DFT results

At the r2SCAN meta-GGA level, Ca3Cd2 in P4/mbm shows an average volume per atom of 31.8 Å³ per atom.
At the PET-OMat-S (machine-learned potential) level, TaSiC2 in R3m shows an E_form of 0.06 eV per atom.
According to HSE06@PBE, a sheet of Sn2SSe (+3.2% uniaxial strain in its plane, at right angles to a shortest lattice vector) has a theoretical E_g of 1.45 eV.
At the r2SCAN meta-GGA level, ZrSnCl6 in R-3 shows an E_form of -1.73 eV per atom.